PET-OMat-S (machine-learned potential) gives tetragonal SnCoAg2S4 (I-4, tetragonal) a bulk modulus of 62 GPa.

DFT-HSE06 predicts that the point defect Cl_O in amorphous O60Sc40 (site mean, εF = ε_VBM, chemical potentials taken from the total energies of the Cl2 and O2 molecules) (remark: this method failed its lab check; a learned potential made the glass; the carrier often lies away from the defect) has a formation energy (charge 0) of 4.51 eV and a formation energy (charge -1) of 9.49 eV.

DFT-r2SCAN gives hexagonal In2Pd6P (P-62m, hexagonal) a permittivity at 633 nm (ε1) of 0.51 and a permittivity at 633 nm (ε2) of 29.

r²SCAN+rVV10 gives rhombohedral ThH2Br2 (R-3m, rhombohedral) a computed band gap of 3.3 eV.

DFT-r2SCAN predicts that orthorhombic Zn4Pt9Ni2Mg(201) (Pmmm, orthorhombic) has a surface energy of 1.8 J/m².

r²SCAN with HSE06 band edges predicts that the point defect V_S in tetragonal InCuSiS4 (I-4, tetragonal) (Δμ at the growth limit of lowest defect ΔHf) has a formation energy with Fermi level in mid gap of 1.20 eV.

HSE06+SOC predicts that the MgTe0.375Se0.625/Mg0.6875Cd0.3125Se heterojunction (substrate: ZnTe(001)) has an electron barrier from the first layer into the second of -0.599 eV, a hole barrier from the first layer into the second of 0.426 eV, a computed first layer's gap of 2.798 eV and a computed second layer's gap of 2.624 eV.

DFT-r2SCAN predicts that a Ga_Zr-Ta_Zr pair in monoclinic ZrO2 (P21/c, monoclinic) has a transition level above valence band (0/-1) of 4.08 eV.

DFT-r2SCAN predicts that tetragonal Mn5Nb4Sc (P4/mmm, tetragonal) has a plasma frequency of 3.72 eV, a rms Fermi velocity of 3.46 ×10⁵ m/s, a resistivity times mean free path of 14.1 ×10⁻¹⁶ Ω m², a lowest plasma frequency of 1.98 eV, a highest plasma frequency of 4.33 eV and a resistivity times mean free path along best axis of 10.6 ×10⁻¹⁶ Ω m².

r²SCAN+U gives rhombohedral MoU3Cs2O12 (R-3m, rhombohedral) an electrons per atom (filled shells, Mo 4d) of 3.6, a band centre from the valence band top (filled shells, Mo 4d) of -3.98 eV, an electrons per atom (filled shells, O 2p) of 4.6 and a band centre from the valence band top (filled shells, O 2p) of -3.53 eV.

DFT-PBEsol predicts that tetragonal C6H8FNTe2 (P41, tetragonal) has a computed band gap of 1.6 eV.

r²SCAN+rVV10 gives ZnSnS (C2/m) a magnetic moment of 0.0 μB per atom.

DFT-r2SCAN gives the (110) surface of Ni2TaGa (Fm-3m) (no spin) a work function of 4.5 eV.

r²SCAN with HSE06 band edges gives the point defect O_i in hexagonal perovskite Ta4Ba5O15 (Δμ at the growth limit of lowest defect ΔHf) a formation energy with Fermi level in mid gap of 2.62 eV.

DFT-r2SCAN predicts that spinel Cr2CuTe4(311) has a surface energy of 0.6 J/m².

DFT-PBEsol gives La2Nb2SiO9 (C2/m) (remark: doubtful: the gap is so narrow that the bands may be inverted) an electron effective mass of 2.15 electron masses.